DFT results

- YCuZrS4 (yttrium copper zirconium sulfide) in Imma: r2SCAN meta-GGA rms displacement at 298 K (Zr, a) 0.084 Å, rms displacement at 298 K (Zr, b) 0.096 Å, rms displacement at 298 K (Zr, c) 0.084 Å, rms displacement at 298 K (S, a) 0.087 Å, rms displacement at 298 K (S, b) 0.092 Å, rms displacement at 298 K (S, c) 0.089 Å
- 4Hc-TaSe2: r2SCAN+rVV10 rms displacement at 298 K (Ta, c) 0.088 Å, rms displacement at 298 K (Ta, perpendicular to c) 0.071 Å, rms displacement at 298 K (Se, c) 0.084 Å, rms displacement at 298 K (Se, perpendicular to c) 0.081 Å
- intermetallic CoRu7 in P-6m2: r2SCAN meta-GGA rms displacement at 298 K (Co, c) 0.058 Å, rms displacement at 298 K (Co, perpendicular to c) 0.061 Å, rms displacement at 298 K (Ru, c) 0.052 Å, rms displacement at 298 K (Ru, perpendicular to c) 0.050 Å
- Y2FeAlO6 (yttrium iron aluminum oxide) in P21/c: r2SCAN+U rms displacement at 298 K (Al, a) 0.059 Å, rms displacement at 298 K (Al, b) 0.060 Å, rms displacement at 298 K (Al, c) 0.058 Å, rms displacement at 298 K (O, a) 0.070 Å, rms displacement at 298 K (O, b) 0.070 Å, rms displacement at 298 K (O, c) 0.071 Å
- Sr2CaBiN (strontium calcium bismuth nitride) in P4/mmm: r2SCAN+rVV10 rms displacement at 298 K (N, c) 0.089 Å, rms displacement at 298 K (N, perpendicular to c) 0.085 Å
- Ga2MoO4(SeO3)2 in Pnma: r2SCAN meta-GGA rms displacement at 298 K (Ga, a) 0.083 Å, rms displacement at 298 K (Ga, b) 0.066 Å, rms displacement at 298 K (Ga, c) 0.090 Å, rms displacement at 298 K (Mo, a) 0.081 Å, rms displacement at 298 K (Mo, b) 0.092 Å, rms displacement at 298 K (Mo, c) 0.083 Å
- InAlO3 (indium aluminum oxide) in P63/mmc: r2SCAN meta-GGA rms displacement at 298 K (In, c) 0.078 Å, rms displacement at 298 K (In, perpendicular to c) 0.054 Å, rms displacement at 298 K (Al, c) 0.057 Å, rms displacement at 298 K (Al, perpendicular to c) 0.058 Å, rms displacement at 298 K (O, c) 0.065 Å, rms displacement at 298 K (O, perpendicular to c) 0.068 Å
- Sr2In2O5 (strontium indium oxide) in C2/m: r2SCAN meta-GGA rms displacement at 298 K (Sr, a) 0.079 Å, rms displacement at 298 K (Sr, b) 0.079 Å, rms displacement at 298 K (Sr, c) 0.087 Å, rms displacement at 298 K (In, a) 0.070 Å, rms displacement at 298 K (In, b) 0.064 Å, rms displacement at 298 K (In, c) 0.071 Å
- CaCo3V4O12 (calcium cobalt vanadium oxide) in P1: r2SCAN+U rms displacement at 298 K (Ca, a) 0.085 Å, rms displacement at 298 K (Ca, b) 0.087 Å, rms displacement at 298 K (Ca, c) 0.088 Å, rms displacement at 298 K (Co, a) 0.111 Å, rms displacement at 298 K (Co, b) 0.113 Å, rms displacement at 298 K (Co, c) 0.112 Å
- 6H-perovskite Ba3ZnIr2O9: r2SCAN meta-GGA rms displacement at 298 K (O, c) 0.094 Å, rms displacement at 298 K (O, perpendicular to c) 0.094 Å
- LaPdGe2 in Cmcm: r2SCAN meta-GGA rms displacement at 298 K (La, a) 0.082 Å, rms displacement at 298 K (La, b) 0.085 Å, rms displacement at 298 K (La, c) 0.085 Å, rms displacement at 298 K (Pd, a) 0.094 Å, rms displacement at 298 K (Pd, b) 0.085 Å, rms displacement at 298 K (Pd, c) 0.090 Å
- BaCaFeF7 in P2/c: r2SCAN+U rms displacement at 298 K (Ba, a) 0.107 Å, rms displacement at 298 K (Ba, b) 0.111 Å, rms displacement at 298 K (Ba, c) 0.095 Å, rms displacement at 298 K (Ca, a) 0.087 Å, rms displacement at 298 K (Ca, b) 0.088 Å, rms displacement at 298 K (Ca, c) 0.091 Å
- ZrPN3 in C2/c: r2SCAN meta-GGA rms displacement at 298 K (Zr, a) 0.073 Å, rms displacement at 298 K (Zr, b) 0.059 Å, rms displacement at 298 K (Zr, c) 0.058 Å, rms displacement at 298 K (P, a) 0.050 Å, rms displacement at 298 K (P, b) 0.056 Å, rms displacement at 298 K (P, c) 0.052 Å
- Ba4Zr3O10 (barium zirconium oxide) in I4/mmm: r2SCAN meta-GGA rms displacement at 298 K (Ba, c) 0.078 Å, rms displacement at 298 K (Ba, perpendicular to c) 0.089 Å, rms displacement at 298 K (Zr, c) 0.061 Å, rms displacement at 298 K (Zr, perpendicular to c) 0.055 Å, rms displacement at 298 K (O, c) 0.101 Å, rms displacement at 298 K (O, perpendicular to c) 0.107 Å
- SrCoOSe in P63mc: r2SCAN meta-GGA rms displacement at 298 K (Sr, c) 0.108 Å, rms displacement at 298 K (Sr, perpendicular to c) 0.090 Å, rms displacement at 298 K (Co, c) 0.095 Å, rms displacement at 298 K (Co, perpendicular to c) 0.097 Å, rms displacement at 298 K (O, c) 0.097 Å, rms displacement at 298 K (O, perpendicular to c) 0.101 Å
- KMgIrCl6 (potassium magnesium iridium chloride) in P-31c: r2SCAN+rVV10 rms displacement at 298 K (Cl, c) 0.179 Å, rms displacement at 298 K (Cl, perpendicular to c) 0.145 Å